Calculated properties

crystal & space group & theory & remark & m_spin(Cr) [Bohr magnetons] \\
\hline
1T-CrTe2 & - & HSE06+D3 & D3 may have made this false & 3.19 \\
Cr2O4Si & Fddd & revTPSS & - & 2.70 \\